{"compound": "CaFe2Si2B", "space_group": "P4/mmm", "method": "DFT (r2SCAN)", "MFA critical temperature Tc [K]": 1430, "Curie-Weiss temperature θCW [K]": 1300}
{"compound": "Cu5O2(SeO3)2Cl2", "space_group": "P21/c", "method": "r²SCAN+U", "MFA critical temperature Tc [K]": 96, "Curie-Weiss temperature θCW [K]": -3.4, "spin-wave bandwidth [meV]": 81, "maximum magnon velocity [km/s]": 8.6}
{"compound": "RbCdFe₂Br₈ (rubidium cadmium iron bromide)", "space_group": "C2/m, No. 12", "method": "DFT (r2SCAN)", "MFA critical temperature Tc [K]": 28, "Curie-Weiss temperature θCW [K]": 28}
{"compound": "YMnF₅ (yttrium manganese fluoride)", "space_group": "C2/c, No. 15", "method": "r²SCAN+U", "MFA critical temperature Tc [K]": 23, "Curie-Weiss temperature θCW [K]": -23, "spin-wave bandwidth [meV]": 2.3, "maximum magnon velocity [km/s]": 1.4}
{"compound": "TaCoRuIr intermetallic", "space_group": "Pmmm, No. 47", "method": "DFT (r2SCAN)", "MFA critical temperature Tc [K]": 367, "spin-wave bandwidth [meV]": 323}
{"compound": "HfTi₂Te₄ (hafnium titanium telluride)", "space_group": "C2/m, No. 12", "method": "DFT (r2SCAN)", "MFA critical temperature Tc [K]": 167, "Curie-Weiss temperature θCW [K]": 167, "spin-wave bandwidth [meV]": 162}
{"compound": "MoCuTeO₆", "space_group": "P-42₁m, No. 113", "method": "r²SCAN+U+rVV10", "MFA critical temperature Tc [K]": 27, "Curie-Weiss temperature θCW [K]": 27}
{"compound": "Ru₄Ba₇O₁₅Cl₂", "space_group": "R-3m, No. 166", "method": "DFT (r2SCAN)", "MFA critical temperature Tc [K]": 501}
{"compound": "C₁₆H₂₀Co₃N₁₄O₁₂", "space_group": "P-1, No. 2", "method": "r²SCAN+rVV10", "MFA critical temperature Tc [K]": 64, "Curie-Weiss temperature θCW [K]": 64, "spin-wave bandwidth [meV]": 22}
{"compound": "Cr₂NiRu intermetallic", "space_group": "I4/mmm, No. 139", "method": "DFT (r2SCAN)", "remark": "With all its spins parallel, the crystal lies 158 meV per spin above this order in r2SCAN, which is far less than in the model. So its spins don't follow the model, and none of these values can be relied on", "MFA critical temperature Tc [K]": 1480, "Curie-Weiss temperature θCW [K]": -1220, "spin-wave bandwidth [meV]": 483, "maximum magnon velocity [km/s]": 120}
{"compound": "GdPd2O4", "space_group": "I41/a", "method": "DFT (r2SCAN)", "MFA critical temperature Tc [K]": 6.8, "Curie-Weiss temperature θCW [K]": -6.2, "spin-wave bandwidth [meV]": 0.51, "maximum magnon velocity [km/s]": 0.19}
{"compound": "Y₂AuN (yttrium gold nitride)", "space_group": "Cmcm, No. 63", "method": "DFT (r2SCAN)", "MFA critical temperature Tc [K]": 80, "Curie-Weiss temperature θCW [K]": 78}